Computed values

1. Ga3In3Sb5As [P3m1]: r²SCAN (remark: doubtful) lattice thermal conductivity κ_L along c at room temperature 9.590 W m⁻¹ K⁻¹
2. r-boron nitride, under 3 GPa pressure: r²SCAN+rVV10 (remark: doubtful) lattice thermal conductivity κ_L along c at room temperature 22.13 W m⁻¹ K⁻¹; vs observed: BN (hexagonal, P63/mmc) at ambient pressure: thermal conductivity = 1.7 W/(m K) (polycrystal, along c, 298 K, pyrolytic BN, textured)